MnGaSn (I4mm) / LDA (VWN) / net magnetic moment 0.00 μB per formula unit
RuRb₄O₄ (C2/m) / r²SCAN / net magnetic moment 0.00 μB per formula unit
Nb2Mo2O11 (Cmm2) / r²SCAN+U / net magnetic moment 0.00 μB per formula unit
NaYbAu2 (Cmcm) / GGA-PBE / net magnetic moment 0.00 μB per formula unit
CsIBr₂ (Pnma) / r²SCAN+rVV10 / net magnetic moment 0.00 μB per formula unit
Ba3Sb2Te4F4 (P3m1) / r²SCAN+rVV10 / net magnetic moment 0.00 μB per formula unit
WSnO₄ (Pmmn) / r²SCAN / net magnetic moment 0.00 μB per formula unit
FeEu₂H₆ (Fm-3m) / r²SCAN / net magnetic moment 14.00 μB per formula unit
CuCa₂O₂Br (R-3m) / HSE / net magnetic moment 0.00 μB per formula unit
LuScMn2Ru2Si4 (C222) / r²SCAN (remark: another spin order may be lower) / net magnetic moment 5.64 μB per formula unit
NbTiCrN₃ (P3m1) / GGA-PBEsol (remark: another spin order may be lower) / net magnetic moment 2.23 μB per formula unit
orthorhombic perovskite ScLaO₃ / r²SCAN+rVV10 / net magnetic moment 0.00 μB per formula unit
B1 NpAs / GGA-PBE / net magnetic moment 3.89 μB per formula unit
Al₃Fe (P4₂/mnm) / GGA-PBE / net magnetic moment 0.00 μB per formula unit
FeS (R-3m) / GGA-PBEsol / net magnetic moment 0.00 μB per formula unit
Mn₃CrP₄O₁₆ (Pm) / r²SCAN+U / net magnetic moment 1.00 μB per formula unit
NpLaCs₂Se₄ (P-3m1) / r²SCAN+rVV10 / net magnetic moment 4.0 μB per formula unit
Ga3PTe3 (Pc) / r²SCAN / net magnetic moment 0.00 μB per formula unit
2H-GdI₂ / r²SCAN+rVV10 (remark: the magnetic order is undecided) / net magnetic moment 0.00 μB per formula unit
Al₂CoIr (P4/mmm) / GGA-PBE / net magnetic moment 0.26 μB per formula unit
W₂MnSi (Fm-3m) / LAK (remark: not the ground state) / net magnetic moment 0.92 μB per formula unit
Cu₁₁Y₃ (Immm) / r²SCAN+rVV10 / net magnetic moment 0.00 μB per formula unit
Be₂Pd₂LaC (I4/mmm) / r²SCAN / net magnetic moment 0.00 μB per formula unit
Ni₃Hf₂Ge₄ (Cmce) / r²SCAN / net magnetic moment 0.00 μB per formula unit
BiLi₇Se₂ (Immm) / r²SCAN / net magnetic moment 0.00 μB per formula unit
TiP₂Se₃S₃ (P-1) / r²SCAN / net magnetic moment 0.00 μB per formula unit
MnPt2Sn (Fm-3m) / optB86b-vdW+SOC (remark: another spin order may be lower) / net magnetic moment 4.05 μB per formula unit
Mn₂LaSr₂O₇ (I4/mmm) / r²SCAN+U / net magnetic moment 7.00 μB per formula unit
BeAl2SiN4 (I-4) / HSE / net magnetic moment 0.00 μB per formula unit
GaNi₃Mn₂ (P-3m1) / r²SCAN / net magnetic moment 9.7 μB per formula unit
AgTl₃Se₂ (P2₁/m) / r²SCAN / net magnetic moment 0.00 μB per formula unit
In₃SbO₆ (R-3) / r²SCAN / net magnetic moment 0.00 μB per formula unit